According to r²SCAN, La2Ni2Ag (P4/mbm) has a DOS at the Fermi level of 0.78 per eV per atom. At the HSE06 level, Ni2PdF6 (P4_2/mnm) shows a calculated E_gap of 3.88 eV. According to r²SCAN, Sc3Ga2 (I4/mmm) has a B0 of 76 GPa. At the r²SCAN level, BiMg2ZrO6 (R3) shows a F_vib(50 K) of 62 meV/atom, a F_vib(100 K) of 61 meV/atom, a F_vib(200 K) of 53 meV/atom, a F_vib(298 K) of 37 meV/atom, a F_vib(600 K) of -48 meV/atom and a F_vib(1000 K) of -217 meV/atom. According to r2SCAN with HSE06 band edges, the Mg(Ga) defect in SrGa2O4 (P2_1/c) (at (0.4, 0.63, 0.59) on a 4e lattice site) has a PL FWHM (300 K, electron capture, initial charge 0) of 0.75 eV. At the r2SCAN+U level, Mn3O2F4 (P4_2/mnm) shows a B/G of 2.61, a longitudinal sound velocity of 6.09 km/s, a sound velocity vT (shear mode) of 3.07 km/s, an average speed of sound of 3.44 km/s, a characteristic Debye temperature Θ of 449 K and a minimum lattice thermal conductivity κ_min of 1.3 W/mK. At the r2SCAN shifted to the HSE06 gap level, Tl2CuCl3F (Cmmm) shows an index of refraction for a-polarized light (589 nm) of 1.98, a refractive index n along [010] at λ = 589 nm of 2.19 and a refractive index for 589 nm light polarised parallel to the c-axis of 2.17. According to r2SCAN+rVV10 with HSE06 band edges, the B(Te) defect in α-GeTe (growth conditions giving the lowest defect formation energy) has a defect formation energy at the valence band maximum (q = 0) of 3.13 eV, a defect formation energy at the valence band maximum (q = -1) of 3.13 eV, a defect formation energy at the valence band maximum (q = -2) of 3.13 eV and a defect formation energy at the valence band maximum (q = -3) of 3.14 eV. According to r²SCAN, VMn2Co5 (I4/mmm) has an average Bader volume of V of 9.6 Å^3, an average Bader volume of Mn of 11.2 Å^3 and an average Bader volume of Co of 12.5 Å^3. According to r2SCAN and HSE06, K2Sm2IrO7 (R-3c) has a maximum polar LO phonon wavenumber of 692 cm^-1. At the rev-vdW-DF2 level, TaNbMo3 (R3m) (remark: doubtful: it includes the strain energy of another functional's geometry) shows a heat of formation of -0.14 eV atom⁻¹. According to r²SCAN, Na3LiPt2O6 (C2/m) has an electron effective mass along b of 1.1 m_0, an electron effective mass at 15° from the normal to the ab plane of 1.5 m_0 and an electron effective mass me* at 15° from a of 2.4 m_0. According to r2SCAN+U, mawbyite (PbFe2(AsO4)2(OH)2) has an electron effective mass me* along the a direction of 7.2 m_0. At the r2SCAN+rVV10 level, Sr3Ca2Bi3 (P6_3/mcm) shows a magnetization of 0.041 T and a degree of spin polarisation at the Fermi energy of 27 %. According to r²SCAN, LaBiO4 (C2/c) (T = 300 K) has a cubic anharmonicity of the forces at classical thermal amplitudes as a percentage of the harmonic term of 16, a percentage contribution of four-phonon processes to the scattering of heat-carrying phonons of 5 and a coherences' conductivity κC as a percentage of total lattice thermal conductivity of 7. At the PET-OMAD-S (machine-learned potential) level, Sc4Li4Te7Se (R3m) shows a heat of formation of -1.20 eV atom⁻¹. According to HSE06, a neutral As vacancy (next to 5 Sc and 1 Ti) in Sc4TiAs5 (I4/m) (40-atom cell) has a mean density of states in a window of roughly ±0.4 eV centred on EF of 0.280 states/eV per atom. At the r2SCAN+rVV10 level, Ba8AgAu3 (R-3m) shows an energy above the convex hull of 33 meV/atom, a cohesive energy of 3.10 eV atom⁻¹, a ρ_calc of 5.18 g/cm^3 and a formation enthalpy with spin-orbit coupling of -0.401 eV atom⁻¹. According to HSE06, LiAg3F4 (Pmn2_1) has a calculated direct gap Eg^dir of 2.35 eV and a calculated Eg^SOC of 2.24 eV. According to r2SCAN+rVV10, Fr5Am2S4ICl8 (Immm) has a magnetic moment of 0.00 μB/atom. At the r2SCAN+rVV10 with HSE06 band edges level, the Al(Mg) defect in MgCd2Te3 (Cc) (growth conditions giving the lowest defect formation energy) shows a defect formation energy at the valence band maximum (q = +1) of -1.14 eV, a defect formation energy at the valence band maximum (q = 0) of 0.99 eV and a defect formation energy at the valence band maximum (q = -1) of 3.62 eV. According to HSE06, the C(O) defect in amorphous Hf18.18Si18.18O45.45N18.18 (site-averaged) (remark: this method missed its lab check in oxides; a learned potential made the glass) has an ε_vert(+2→+1) − E_VBM of 3.17 eV, an energy separation from the vertical +2 → +1 level up to the conduction band edge of 1.21 eV, an ε_vert(+1→+2) − E_VBM of 0.60 eV, an energy separation from the vertical +1 → +2 level up to the conduction band edge of 3.79 eV, an ε_vert(+1→0) − E_VBM of 3.58 eV and an energy separation from the vertical +1 → 0 level up to the conduction band edge of 0.80 eV. At the r2SCAN + spin-orbit coupling level, Zr2Fe3Ir (R-3m) shows an orbital magnetic moment of iron with spins along the a axis of 0.084 μB. According to r²SCAN, NiAl2 (I4/mmm) has a shear modulus μ of 77.7 GPa, a modulus of elasticity of 193 GPa, a transverse contraction ratio of 0.24, a ρ_calc of 4.19 g/cm^3, a bulk modulus B of 124 GPa and a universal anisotropy index A^U of 0.05.